{"formula": "lithium barium magnesium germanide (Li₂BaMg₂Ge₂)", "sg": "#166", "xc": "r²SCAN", "unit-cell volume (hexagonal axes) [Å³]": 478.8, "number of atoms in the cell": 21}
{"formula": "Sn5GeSiC", "sg": "Pm", "xc": "PBEsol", "unit cell volume [Å³]": 208.0, "number of formula units Z": 1}
{"formula": "In2AlGaN3P", "sg": "Cm", "xc": "r²SCAN", "cell volume [Å³]": 244.2, "number of formula units Z": 2}
{"formula": "CoPt2IrTe6", "sg": "Pmn21", "xc": "r2SCAN+rVV10", "unit-cell volume (Z = 4) [Å³]": 910.4, "volume per atom [Å³]": 22.76}
{"formula": "TiTaRuAl intermetallic", "sg": "#99", "xc": "PBE", "volume of the unit cell [Å³]": 64.67, "number of formula units Z": 1, "volume per atom [Å³]": 16.17}
{"formula": "W₃Rh intermetallic", "sg": "#221", "xc": "PBEsol", "volume of the unit cell [Å³]": 60.67, "number of atoms in the cell": 4}
{"formula": "K2CuPu3O12", "sg": "P-1", "xc": "r2SCAN+U", "volume of the unit cell [Å³]": 273.2, "number of atoms in the cell": 18}
{"formula": "Au₆InSn intermetallic", "sg": "#225", "xc": "PBEsol", "volume of the conventional unit cell [Å³]": 582.3, "number of atoms in the cell": 32}
{"formula": "lithium calcium aluminum nitride (LiCaAlN₂)", "sg": "#14", "xc": "r²SCAN", "unit cell volume (20 atoms) [Å³]": 227.6}
{"formula": "yttrium pentaphosphide", "sg": "#11", "xc": "r²SCAN", "volume of the conventional unit cell [Å³]": 245.5, "number of formula units Z": 2, "volume per atom [Å³]": 20.46}
{"formula": "CaPd₆Bi₄ intermetallic", "sg": "#187", "xc": "r²SCAN", "unit cell volume [Å³]": 234.7, "number of atoms in the cell": 11}
{"formula": "Ti₄NiCu intermetallic", "sg": "#123", "xc": "HSE06", "cell volume V [Å³]": 89.17, "number of formula units Z": 1}
{"formula": "BeZn5Se6", "sg": "P3m1", "xc": "PET-MAD-S 1.6 (machine-learned potential)", "unit-cell volume (Z = 1) [Å³]": 262.3}
{"formula": "Fe₃Co₃Ni intermetallic", "sg": "#107", "xc": "PBEsol", "cell volume [Å³]": 150.2, "number of atoms in the cell": 14}
{"formula": "Mo₁₀Si₆C", "sg": "#162", "xc": "PBEsol", "cell volume [Å³]": 230.2, "number of atoms in the cell": 17}
{"formula": "Ni3AgCu4", "sg": "P2/m", "xc": "PBEsol", "unit cell volume [Å³]": 92.89, "number of formula units Z": 1}